With r²SCAN, we obtain for cubic ScMn₃Co₈Si₄ (No. 221) a theoretical density of 7.32 g/cm^3, a formation energy ΔEcp relative to the most competing phases of 24 meV/atom, an E_coh per atom of 4.88 eV atom⁻¹ and a D(EF) of 0.24 per eV per atom.

With PBEsol with the coupling to phonons, we obtain for hexagonal Ca₂GaAlSi₂ (No. 187) an electronic specific heat coefficient γ of 7.83 mJ/(mol K²).

With GGA-PBEsol, we obtain for hexagonal Ta₂VN₃ (No. 174) (remark: doubtful) a DOS within ~0.2 eV of EF of 0.186 states/eV per atom.

With PET-OMAD-S (machine-learned potential), we obtain for hexagonal K₃Sb a bulk modulus B0 of 12 GPa.

With linear response in PBEsol, we obtain for cubic Ti₂TcPd (No. 225) a λ of 0.39.

With GGA-PBEsol, we obtain for tetragonal ordered Ti₀.₅Zr₀.₅C (No. 141) a min. optical phonon freq. at Γ (imag. as negative) of 228.3 cm⁻¹, an ab-plane electron-phonon resistivity at 300 K of 21.18 μΩ-cm, a phonon-limited resistivity along the c axis at 300 K of 18.00 μΩ-cm, an electron-phonon mass enhancement parameter λ of 0.220 and a 300 K electron mean free path of 16.46 nm.

Calculations on BaHg (Pm-3m) with anisotropic Eliashberg theory in PBEsol yield a superconducting critical temperature Tc (anisotropic Migdal–Eliashberg) of 0.3 K. In the lab, it shows a superconducting temperature of 2.32 K (CsCl type).

Calculations on beta-LiAl (Fd-3m) with GGA-PBEsol yield a DOS within ~0.2 eV of EF of 0.185 states/eV per atom, an average band velocity magnitude at EF of 5.398 10⁵ m/s, a VRH shear modulus G of 35.02 GPa, a polycrystalline Young's modulus (Hill) of 85.04 GPa, an elastic stiffness c11 of 72.03 GPa and an elastic stiffness c12 of 38.40 GPa.

With GGA-PBEsol, we obtain for Hf2TaNbC4 (P4/mmm) an a-axis length of 3.199 Å, a lattice parameter c of 9.019 Å, a theoretical density of 12.21 g/cm^3 and a mean nearest-neighbor separation of 2.243 Å.

With vdW-DF3-opt2, we obtain for trigonal BiTeBr (No. 156) a mean atomic volume of 34.6 Å³/atom.

With r2SCAN, averaged at 300 K, we obtain for tetragonal LiGaO₂ (No. 141) an average effective mass of holes of 1.74 m₀.

With r²SCAN, we obtain for monoclinic NaVTeO₅ (No. 14) a self-trapping energy EST for electrons of 1.06 eV, an electron polaron level below the CBM of 2.33 eV and a V-site electron polaron level below the conduction band edge of 2.33 eV.

With r²SCAN, we obtain for orthorhombic TiAlB₄ (No. 71) a maximum phonon frequency ω_max at the Gamma point (no NAC) of 972 cm⁻¹, a lowest optical phonon frequency of 239 cm⁻¹ and a phonon ω_rms of 577 cm⁻¹.

Calculations on cubic RbPN₂ (No. 227) with r²SCAN yield a computed bandgap energy of 3.53 eV.

Calculations on orthorhombic CsScSnSe₄ (No. 51) with r2SCAN+rVV10 yield a mean atomic volume of 32.4 Å³/atom.

With HSEsol, we obtain for tetragonal HfZrTi₂N₄ (No. 123) a computed bandgap energy of 0.00 eV.